Simulation summary

BaCaAs2 [P-62m] by PET-OMat-S (machine-learned potential) => volume of the unit cell 383.4 Å³, number of atoms in the cell 12, volume per atom 31.95 Å³
Ba₂InBSe₅ [P2/m] by PBE => volume of the unit cell 577.3 Å³, number of atoms in the cell 18
NiZn₂Ga [P6₃/mmc] by r2SCAN => volume of the unit cell 109.7 Å³, number of atoms in the cell 8
SrCa₃Pt₂Pd [R3m] by r2SCAN => volume of the unit cell (hexagonal axes, Z = 3) 524.7 Å³, volume per atom 24.98 Å³
TiTaRe₂ [Fm3̄m] by r2SCAN => volume of the unit cell (16 atoms) 249.6 Å³, volume per atom 15.60 Å³
InScO2 [C2/m] by PBEsol => volume of the unit cell (8 atoms) 121.4 Å³
Mg₂ScZn [P4mm] by PBEsol => volume of the unit cell (Z = 1) 80.28 Å³
BiScO₄ [P2/c] by r2SCAN => volume of the unit cell 151.4 Å³, number of formula units Z 2
cristobalite-like BPO₄ by r2SCAN => volume of the unit cell 126.5 Å³, number of atoms in the cell 12
SrNi₂Si [Pmmn] by r²SCAN+rVV10 => volume of the unit cell 145.0 Å³, number of formula units Z 2
Al2NP [P-4m2] by PBEsol => volume of the unit cell 59.03 Å³, number of atoms in the cell 4
NbW4 [I4/mmm] by PBEsol => volume of the unit cell 159.9 Å³, number of atoms in the cell 10, volume per atom 15.99 Å³
VWO₅ [I4mm] by PBE => volume of the unit cell 236.6 Å³, number of formula units Z 2
In3Ga2AlN6 [Cm] by PBE => volume of the unit cell (Z = 2) 326.6 Å³
Rh2NiGa3 [P4/mmm] by r2SCAN => volume of the unit cell 78.12 Å³, number of formula units Z 1
Mg₂Cd₃S₃Te₂ [R3m] by LDA => volume of the unit cell (hexagonal axes) 819.6 Å³, number of formula units Z 3
2H-AgInO₂ by MACE-MPA-0 (machine-learned potential) => volume of the unit cell (8 atoms) 124.6 Å³, volume per atom 15.57 Å³
BeAg₂GeS₄ [I4̄] by PBEsol => volume of the unit cell (16 atoms) 307.2 Å³
Ca₅Bi₂O₂ [P4/mmm] by SevenNet-0 (machine-learned potential) => volume of the unit cell 223.5 Å³, number of formula units Z 1
Na₃NdBi₂ [P3̄m1] by r²SCAN+rVV10 => volume of the unit cell (6 atoms) 170.7 Å³, volume per atom 28.45 Å³
NbRh₂ [Fd3̄m] by PBEsol => volume of the unit cell (24 atoms) 364.4 Å³
PdIn [P6/mmm] by r²SCAN+rVV10 => volume of the unit cell (Z = 3) 120.2 Å³
Si₄C₃Ge [I4̄2m] by PET-OMAD-S (machine-learned potential) => volume of the unit cell (16 atoms) 200.0 Å³
ReNF₄ [P1] by r²SCAN+rVV10 => volume of the unit cell (Z = 3) 264.2 Å³